Calculated properties

r²SCAN+rVV10 gives GdTa$_6$Cl$_{18}$ (space group R-3) a band centre from the valence band top (filled shells, Cl 3p) of -4.68 eV.
r²SCAN+U predicts that CsLiCeCl5 (space group C2/c) has a band centre from the valence band top (filled shells, Cl 3p) of -2.81 eV.
r²SCAN+rVV10 gives MgAl$_2$TeSe$_3$ (space group P1) a band centre from the valence band top (filled shells, Se 4p) of -2.27 eV.
r²SCAN+rVV10 predicts that SrYAuTe2Se (space group Cmcm) has a band centre from the valence band top (filled shells, Te 5p) of -2.57 eV, an electrons per atom (filled shells, Se 4p) of 4.9 and a band centre from the valence band top (filled shells, Se 4p) of -3.35 eV.
r²SCAN+rVV10 gives CsRbSiTe$_2$Se (space group C2/m) a band centre from the valence band top (filled shells, Te 5s) of -9.83 eV, an electrons per atom (filled shells, Te 5p) of 4.8, a band centre from the valence band top (filled shells, Te 5p) of -1.04 eV, an electrons per atom (filled shells, Se 4p) of 4.6 and a band centre from the valence band top (filled shells, Se 4p) of -2.73 eV.
r²SCAN+rVV10 gives In3SI7 (space group P3m1) a band centre from the valence band top (filled shells, I 5p) of -1.55 eV.
r²SCAN+rVV10 gives Cs<sub>5</sub>Se<sub>5</sub>U (space group C2/m, No. 12) a band centre from the valence band top (filled shells, Se 4p) of -1.21 eV.
r²SCAN+rVV10 gives K$_2$Sn$_2$S$_5$ (space group C2/c) a band centre from the valence band top (filled shells, S 3p) of -1.74 eV.
r²SCAN+rVV10 predicts that Hg$_3$AsSe$_4$I (space group P6$_3$mc) has a band centre from the valence band top (filled shells, Se 4p) of -2.32 eV, an electrons per atom (filled shells, I 5p) of 5.6 and a band centre from the valence band top (filled shells, I 5p) of -1.42 eV.
DFT (r2SCAN) gives BaY$_2$ZnS$_5$ (space group I4/mcm) a band centre from the valence band top (filled shells, S 3p) of -2.45 eV.
r²SCAN+rVV10 gives Ba$_2$BiFeS$_5$ (space group Pnma) a band centre from the valence band top (filled shells, Fe 3d) of -3.66 eV, an electrons per atom (filled shells, S 3p) of 5.0 and a band centre from the valence band top (filled shells, S 3p) of -1.99 eV.
r²SCAN+rVV10 predicts that RbSrSbCl$_6$ (space group P312) has a band centre from the valence band top (filled shells, Cl 3p) of -2.07 eV.
r²SCAN+U predicts that KSr$_2$NpCl$_8$ (space group P2/m) has a band centre from the valence band top (filled shells, Cl 3p) of -2.89 eV.
DFT (r2SCAN) predicts that Ga$_5$P$_3$Se$_2$S (space group Pmm2) has a band centre from the valence band top (filled shells, Se 4p) of -2.90 eV, an electrons per atom (filled shells, S 3p) of 4.6 and a band centre from the valence band top (filled shells, S 3p) of -2.07 eV.
r²SCAN+rVV10 gives Cs$_2$LiTlCl$_6$ (space group Fm-3m) a band centre from the valence band top (filled shells, Cl 3p) of -1.02 eV.
DFT (r2SCAN) predicts that Rb$_2$HgB$_9$Se$_9$ (space group P-1) has a band centre from the valence band top (filled shells, Se 4p) of -2.32 eV.
r²SCAN+rVV10 gives ScTeBr (space group Pmmn) a band centre from the valence band top (filled shells, Br 4p) of -3.67 eV.
DFT (r2SCAN) predicts that KAuZrS$_3$ (space group P2$_1$/m) has a band centre from the valence band top (filled shells, S 3p) of -3.22 eV.